Simulation summary

Formula, Space group, Theory, Remark, Result
triclinic AgTiCl6, P-1, hybrid DFT (HSE06), doubtful: it relaxed to a cell whose proportions differ from the given one's by over 8%, unit cell volume 235.0 Å³; number of formula units Z 1
rhombohedral NiCoLa2Se6, R-3, MACE-MPA-0 (machine-learned potential), -, unit cell volume (hexagonal axes) 647.8 Å³; number of formula units Z 3; volume per atom 21.59 Å³
rhombohedral AlPt3Zr2, R-3m, MACE-MPA-0 (machine-learned potential), -, "volume of the unit cell (hexagonal axes, 18 atoms) 309.6 Å³; volume per atom 17.20 Å³"
tetragonal Zr3La2Na2O10, I4/mmm, r²SCAN+D3(BJ), -, volume of the conventional unit cell 491.9 Å³; number of formula units Z 2
SnSiGe2, R3m, DFT-PBEsol, -, unit cell volume (hexagonal axes) 296.8 Å³; number of formula units Z 3
triclinic AlGa3P2SbAs, P1, PET-MAD-S 1.6+D3(BJ) (machine-learned potential), -, volume of the unit cell 361.4 Å³; number of formula units Z 2
cubic perovskite HfBaS3, -, DFT-PBE, -, volume of the unit cell (5 atoms) 125.2 Å³; volume per atom 25.05 Å³
tetragonal Sb2O2Se, I4/mmm, hybrid DFT (HSE06), -, unit cell volume (10 atoms) 166.9 Å³; volume per atom 16.69 Å³